Q: What does PBEsol give for cubic In4BiN3 in P-43m?
A: The mean linear thermal expansion coefficient at 300 K is 5.585 10⁻⁶/K, the mean Grüneisen parameter at 300 K is 0.794, the heat capacity at constant pressure at 300 K is 180.40 J/(mol K) and the entropy at 298.15 K is 267.92 J/(mol K).

Task: estimate the r2SCAN result for rock-salt KBr in Fm-3m.
Answer: mean linear thermal expansion coefficient at 300 K 35.27 10⁻⁶/K, mean Grüneisen parameter at 300 K 1.507, heat capacity at constant pressure at 300 K 51.34 J/(mol K) and entropy at 298.15 K 94.84 J/(mol K)
Experiment gives KBr (Fm-3m) a linear thermal expansion coefficient of 39.2 10⁻⁶/K (NaCl structure, 300 K, X-ray diffraction), a Grüneisen parameter of 1.49 (283 K), a heat capacity of 54 J/(mol K) (298 K) and a standard entropy of 23.05 cal/(mol K) (298.16 K).